Calculated properties

compound  space group  theory  Θ_D (elastic) [K]
Mn2FeCoAl2  P4mm  MACE-MPA-0 (machine-learned potential)  535.5
Ta2Nb9  C2/m  PBEsol  249.3
InGa3P3Sb  Pm  MACE-MPA-0+D3(BJ) (machine-learned potential)  299.2
Zr3Ni  P4/mmm  PBEsol  317.1